Simulation summary

Crystal	Space group	Functional	Calculated smallest direct gap [eV]
Cs₂KHSe₂O₈	C2/m, #12	GW (G0W0@HSE06)	7.930